Simulation summary

DFT (r2SCAN) predicts that Rb3Ir2H9 (space group No. 194) has a shear modulus of 9.1 GPa, a Young's modulus of 23.6 GPa, a Poisson ratio of 0.29, a density of 4.70 g/cm³, a hydrostatic bulk modulus of 19.2 GPa and a universal anisotropy index of 0.43.